First-principles data

Q: What does r2SCAN+rVV10 with HSE06 band edges give for the rhombohedral Ba<sub>2</sub>PCl (0001)/cubic HfO<sub>2</sub> (111) interface?
A: The valence offset (film less substrate) is 3.41 eV and the conduction offset (film less substrate) is -0.207 eV.

Task: estimate the r2SCAN+rVV10 result for tetragonal Sn<sub>7</sub>Ir<sub>2</sub>Ca (I4/mmm).
Answer: density of states within about 0.2 eV of the Fermi level 0.372 states/eV per atom

Q: What does r2SCAN meta-GGA give for Na2CdGe2S6 (Cc)?
A: The electron density of states mass is 0.80 m_e, the effective density of conduction states at 300 K is 1.8e+19 per cm³, the distance to the next conduction band is 0.00 eV, the hole mass is 1.7 m_e, the hole density of states mass is 1.7 m_e and the effective density of valence states at 300 K is 5.7e+19 per cm³.

Task: estimate the DFT-LDA result for anti-CdI2-type Ti2O (P-3m1).
Answer: density of states within about 0.2 eV of the Fermi level 0.359 states/eV per atom and mean Fermi velocity 3.646 10⁵ m/s

Q: What does r2SCAN meta-GGA give for tetragonal AuPt<sub>2</sub>Ni<sub>3</sub> (P4/mmm)?
A: The colour CIELAB (L*) is 85, the colour CIELAB (a*) is 1, the colour CIELAB (b*) is 5 and the colour CIELAB (C*) is 5.

Task: estimate the r2SCAN meta-GGA result for Zr3Mn2In3 (P-62m).
Answer: formation energy -0.28 eV per atom

Task: estimate the GGA-PBEsol result for GeHgO3 (R-3c).
Answer: computed band gap 0.00 eV

Q: What does r2SCAN meta-GGA give for orthorhombic AlZnCa (Imm2)?
A: The width of hyperbolic range is 0.00 eV and the mean interband ε2 from 800 to 2500 nm is 32.

Q: What does r2SCAN shifted to the HSE06 gap give for monoclinic CuCaGe<sub>2</sub>O<sub>6</sub> (P2<sub>1</sub>/c)?
A: The refractive index at long wavelengths is 1.80, the electronic permittivity is 3.24, the refractive index at 589 nm is 1.83, the birefringence at long wavelengths is 0.047, the birefringence at 589 nm is 0.052 and the Abbe number is 44.

Q: What does r2SCAN+U give for tetragonal MoGaMnO<sub>6</sub> (P4<sub>2</sub>nm)?
A: The magnetisation is 0.51 T.

Task: estimate the r2SCAN meta-GGA result for trigonal AmPa<sub>2</sub>O<sub>6</sub> (P-3m1).
Answer: net magnetic moment 0.00 μB per atom

Task: estimate the r2SCAN meta-GGA result for monoclinic ordered Zr<sub>2</sub>Te<sub>2.5</sub>S<sub>0.5</sub> (C2/m) (+3% biaxial strain in the (010) plane).
Answer: lattice constant a 18.07 Å, lattice constant b 3.858 Å, lattice constant c 8.252 Å, density 6.116 g/cm³, mean distance to the nearest neighbour 2.740 Å and shortest distance from S to its first shell of neighbours 2.519 Å

Q: What does HSE06 hybrid DFT give for rhombohedral Sn<sub>2</sub>Pd<sub>3</sub>Sc<sub>2</sub> (11-20) (R3m) (11.3 Å film) (remark: doubtful: it includes the strain energy of another functional's geometry)?
A: The surface energy is 1.28 J/m².

Task: estimate the r2SCAN meta-GGA result for orthorhombic Pd<sub>5</sub>SrAs<sub>2</sub> (Immm).
Answer: width of hyperbolic range 0.00 eV and mean interband ε2 from 800 to 2500 nm 29

Q: What does BEEF-vdW give for LaCr2Si2 (I4/mmm) (+0.8% uniaxial strain along [110])?
A: The net magnetic moment is 0.00 μB per atom.

Q: What does r2SCAN+rVV10 give for hexagonal ordered Ba<sub>0.5</sub>Ca<sub>0.5</sub>As (P-6m2)?
A: The energy above hull is 2 meV/atom, the cohesive energy is 3.94 eV/atom and the density is 4.37 g/cm³.

Q: What does r2SCAN meta-GGA give for Cd3(SeO3)2(SeO4) (P21)?
A: The electrons per atom (filled shells, Cd 4d) is 9.9, the band centre from the valence band top (filled shells, Cd 4d) is -6.07 eV, the electrons per atom (filled shells, Se 4p) is 1.8, the band centre from the valence band top (filled shells, Se 4p) is -4.74 eV, the electrons per atom (filled shells, O 2p) is 5.0 and the band centre from the valence band top (filled shells, O 2p) is -2.42 eV.

Q: What does HSE06 hybrid DFT give for monoclinic C<sub>12</sub>H<sub>12</sub>N<sub>2</sub>O<sub>2</sub> (C2/c)?
A: The computed least direct gap is 3.68 eV and the computed band gap with spin-orbit coupling is 3.62 eV.

Q: What does r2SCAN+rVV10 with HSE06 band edges give for an arsenic antisite on the tellurium site in tetragonal Al<sub>3</sub>AgAs<sub>2</sub>Te<sub>2</sub> (P-4m2) (in the growth that favours it most)?
A: The formation energy with Fermi level in mid gap is 0.27 eV.

Task: estimate the r2SCAN meta-GGA result for orthorhombic Nb<sub>3</sub>Cl<sub>7</sub> (Cmce).
Answer: mean Bader charge (Nb) 1.39 e and mean Bader charge (Cl) -0.60 e

Q: What does PBEsol+DMFT give for monoclinic MnCa<sub>2</sub>SbO<sub>6</sub> (C2/m) (+1.2% shear strain between [001] and [010]) (remark: not the ground state)?
A: The largest lasting moment of a d shell in the paramagnet is 3.893 μB and the largest instantaneous moment of a d shell is 3.972 μB.

Task: estimate the r2SCAN meta-GGA result for Pd5CuAg4 (P4/mmm).
Answer: permittivity at 633 nm (ε1) -7.0 and permittivity at 633 nm (ε2) 14

Q: What does HSE06 + SOC give for positive charge carriers (holes) in orthorhombic GaInZnO<sub>4</sub> (Cmcm)?
A: The Seebeck coefficient at 300 K (doping 1e+18 per cm³) is 689 μV/K, the Seebeck coefficient at 300 K (doping 1e+19 per cm³) is 491 μV/K, the Seebeck coefficient at 300 K (doping 1e+20 per cm³) is 299 μV/K and the Seebeck coefficient at 300 K (doping 1e+21 per cm³) is 132 μV/K.

Q: What does r2SCAN+rVV10 give for melt-quenched amorphous Zr<sub>0.55</sub>Si<sub>0.37</sub>La<sub>0.08</sub>O<sub>1.96</sub> (remark: a learned potential made the glass; this method failed its lab check; its conductivities tend to be low)?
A: The Allen-Feldman thermal conductivity (100 K) is 0.417 W/(m K), the Allen-Feldman thermal conductivity (150 K) is 0.576 W/(m K), the Allen-Feldman thermal conductivity (200 K) is 0.689 W/(m K), the Allen-Feldman thermal conductivity (250 K) is 0.770 W/(m K), the Allen-Feldman thermal conductivity (400 K) is 0.903 W/(m K) and the Allen-Feldman thermal conductivity (500 K) is 0.948 W/(m K).